DFT results

- LaPd2Al10 (space group Fmmm): r²SCAN size of the Pd NMR quadrupolar coupling CQ 114 MHz, frequency of the uppermost Pd NQR line 34.3 MHz